Computed values

When RbUSbO6 (Imma) is calculated with DFT-r2SCAN, the mean Bader effective charge QB of Rb is 0.92 e, the mean Bader effective charge QB of U is 3.05 e, the mean Bader effective charge QB of Sb is 3.12 e and the mean Bader effective charge QB of O is -1.18 e.

We ran DFT-r2SCAN on Cr5Rh6Ga (Immm) and found that its bare plasma frequency ωpl is 2.97 eV, its Fermi velocity vF (rms) is 2.48 ×10⁵ m/s, its product of resistivity and mean free path is 15.0 ×10⁻¹⁶ Ω m², its lowest Drude plasma frequency is 2.72 eV, its largest intraband plasma frequency is 3.18 eV and its ρλ product along the best axis is 12.9 ×10⁻¹⁶ Ω m².

When C14H14O4 (P2_1) is calculated with r²SCAN+rVV10, the carbon 2p occupation number per atom is 2.7, the occupied C 2p band center relative to the valence band maximum is -5.09 eV, the hydrogen 1s occupation number per atom is 0.7, the occupied H 1s band center relative to the valence band maximum is -5.46 eV, the oxygen 2p occupation number per atom is 4.5 and the occupied O 2p band center relative to the valence band maximum is -3.81 eV.

When a lanthanum vacancy in KNaLaNbO5 (P4/nmm) is calculated with r²SCAN with HSE06 band edges, the N_unpaired (q = +2) is 1, the N_unpaired (q = +1) is 2, the N_unpaired (q = 0) is 1, the N_unpaired (q = -1) is 0.00, the N_unpaired (q = -2) is 1 and the N_unpaired (q = -3) is 0.00.

When Mn2PtBr8 (C2/m) is calculated with r²SCAN+U+rVV10, the E(VB) − E(VB−1) in the spin channel of the valence-band maximum is 0.00 eV.

When In5GaP4As2 (P1) is calculated with DFT-PBEsol, the atomic volume is 25.3 A^3/atom.

We ran r²SCAN+rVV10 on Cu (100)/CaGa4O7 (110) and found that its shortest nearest-neighbor distance across the interface is 1.93 Å and its dipole-induced potential shift at the interface is -0.09 eV.

We ran HSE06+D3(BJ) on a neutral selenium vacancy (next to 3 Cu and 1 Hf) in Cu2HfSe3 (P2_1/m) (24-atom supercell) and found that its theoretical largest Eg near the Fermi energy is 1.177 eV and its theoretical electronic gap between occupied and empty levels is 1.177 eV.

We ran DFT-r2SCAN on FrOH·H2O (Amm2) and found that its n-type DOS effective mass is 0.35 m₀, its effective DOS Nc (T = 300 K) is 5.3e+18 cm⁻³, its energy distance from the lowest conduction band to the next is 1.03 eV, its hole effective mass is 3.1 m₀, its density of states effective mass of holes is 2.9 m₀ and its effective DOS Nv (T = 300 K) is 1.2e+20 cm⁻³.

We ran DFT-r2SCAN on TiTaRhIr (I-4m2) and found that its bare Drude plasma energy is 5.50 eV, its lowest bare plasma energy over all polarisations is 5.21 eV, its lowest plasmon energy ħω_pl is 13.55 eV, its solar-weighted absorptance of an optically thick sample is 41 %, its daylight transmittance of a 10 nm film is 15 % and its hyperbolic spectral bandwidth Δ(ħω) is 0.00 eV.

When Fr2LiCrCl6 (P-3m1) is calculated with r²SCAN+U+rVV10, the EFG tensor eigenvalue Vzz for Cr is -0.076 ×10²¹ V/m², the EFG asymmetry parameter η at the Cr site is 0.01, the modulus of the chromium nuclear quadrupole coupling e²Qq/h is 0.276 MHz, the maximum chromium nuclear quadrupole resonance (NQR) frequency is 0.138 MHz, the EFG tensor eigenvalue Vzz for Cl is 11.3 ×10²¹ V/m² and the EFG asymmetry parameter η at the Cl site is 0.24.

We ran DFT-r2SCAN on Au5Sb (C2/m) and found that its gold 5d occupation number per atom is 9.7, its band center ε_5d − EF of occupied Au states is -4.45 eV, its antimony 5s occupation number per atom is 1.9, its band center ε_5s − EF of occupied Sb states is -9.40 eV, its antimony 5p occupation number per atom is 3.4 and its band center ε_5p − EF of occupied Sb states is -4.50 eV.

When MgTe (P42/mnm) is calculated with r²SCAN and r²SCAN+rVV10, the high-frequency dielectric constant is 4.76, the vibrational part of the static dielectric constant is 2.26, the refractive index n is 2.18, the birefringence Δn is 0.000, the sub-bandgap reflectance is 0.138 and the αel is 9.23 Å³ per formula unit.

We ran DFT-HSE06 on orthorhombic Co2Si(110) surface (film 8.8 angstroms in thickness) and found that its D(E) averaged from about 0.2 eV below to about 0.2 eV above EF is 0.151 states/eV per atom, its degree of spin polarisation around EF is 81.22 % and its max. atomic spin moment ms is 1.789 μB.

We ran r²SCAN+U shifted to the HSE06 gap on ZnFeVO4 (C2/m) and found that its theoretical E_onset − Eg is 0.09 eV, its E_onset (direct absorption, α = 10/μm) is 2.40 eV, its direct absorption coefficient at 589 nm is 6.7 per μm and its ideal solar conversion efficiency of a 0.5 micron thick PV cell without phonon-assisted absorption is 24.2 %.

When InAlAsSb (Pmc2_1) is calculated with PET-OMAD-S (machine-learned potential), the modulus of rigidity (Hill average) is 25.53 GPa, the VRH-averaged elastic modulus E is 65.83 GPa, the Poisson's ratio (Voigt–Reuss–Hill average) is 0.289, the theoretical Vickers hardness (Hv, empirical model) is 3.855 GPa, the speed of sound (longitudinal, polycrystalline) is 4.170 km s⁻¹ and the transverse elastic wave velocity in the polycrystal is 2.270 km s⁻¹.

We ran DFT-r2SCAN on MoZn2 (Fd-3m) and found that its nearest-neighbour spacing d(Zn–Zn) is 2.44 Å and its Mo–Zn nearest-neighbor distance is 2.86 Å.

We ran DFT-r2SCAN on Ge3Si2O(PO4)6 (P-31c) (absolute temperature 600 K) and found that its lattice contribution to the thermal conductivity along a within one grain of size 100 nm is 1.6 W/(m·K), its grain-interior phonon thermal conductivity parallel to b at 100 nm grain size is 1.6 W/(m·K) and its lattice thermal conductivity along the c axis within a single 100 nm grain is 1.8 W/(m·K).

When CsCrP2S7 (C2) is calculated with DFT-r2SCAN, the modulus of the chromium nuclear quadrupole coupling e²Qq/h is 2.23 MHz, the maximum chromium nuclear quadrupole resonance (NQR) frequency is 1.14 MHz, the EFG tensor eigenvalue Vzz for P is 3.06 ×10²¹ V/m² and the EFG asymmetry parameter η at the P site is 0.29.

We ran DFT-r2SCAN on YbAuSb (P63mc) and found that its enthalpy of formation is -0.91 eV per atom.

When K2S5 (P2_12_12_1) is calculated with r²SCAN+rVV10 and r²SCAN, the electron Fröhlich parameter αe is 2.69, the electron polaron binding energy is 49 meV, the e⁻ polaron eff. mass is 1.8 m₀, the hole Fröhlich coupling constant is 5.60 and the average ħω_LO is 18 meV.

When C22H18Cl2N2Pd (P-1) is calculated with r²SCAN+rVV10, the hole mass mh at 21° off the b-axis is 20 m₀ and the mh* along [01−1] is 35 m₀.

We ran DFT-r2SCAN on Mg2Ge3O8 (C2/m) (temperature: 300) and found that its lattice contribution to the c-axis thermal conductivity at 300 K from Boltzmann transport theory at the r2SCAN level is 24.44 W/(m·K).

We ran DFT-HSE06 on TlGaCr2O8 (P-3m1) and found that its theoretical direct band gap is 3.92 eV, its theoretical fundamental gap including spin–orbit effects is 3.88 eV and its theoretical direct band gap with SOC is 3.88 eV.